Computed values

r2SCAN+SOC predicts that Ba2N2H in C2/c has a unit-cell volume (20 atoms) of 415.9 Å³ and a volume per atom of 20.79 Å³.
PBEsol gives Mg2PbSiP4 in I-4 a unit-cell volume (16 atoms) of 373.9 Å³ and a volume per atom of 23.37 Å³.
r²SCAN gives NdN in Fm-3m a unit-cell volume of 133.6 Å³ and a number of formula units Z of 4.
revPBE+D3 predicts that GaAs has a unit-cell volume of 180.3 Å³, a number of atoms in the cell of 8 and a volume per atom of 22.54 Å³.
BLYP gives InP in P42/mnm a unit-cell volume of 236.1 Å³ and a number of formula units Z of 4.
r2SCAN+U gives CuInO3 in Pnma a unit-cell volume of 206.4 Å³, a number of formula units Z of 4 and a volume per atom of 10.32 Å³.
r2SCAN+U predicts that BaNiTiO4 in Fmm2 has a unit-cell volume (Z = 40) of 3413 Å³.
MACE-MPA-0 (machine-learned potential) predicts that LiDySe2 in R-3m has a unit-cell volume (hexagonal axes) of 280.7 Å³ and a number of formula units Z of 3.
PBEsol predicts that YMnCuP2 in I-4m2 (remark: not the ground state) has a unit-cell volume (10 atoms) of 143.4 Å³.
PET-OMAD-S (machine-learned potential) predicts that TiMo2SiC2 in P6_3/mmc has a unit-cell volume (Z = 2) of 138.0 Å³.
PBEsol gives Al (remark: doubtful) a unit-cell volume (4 atoms) of 64.93 Å³.
r²SCAN predicts that In6SbAs5 in Cm has a unit-cell volume of 720.3 Å³ and a number of formula units Z of 2.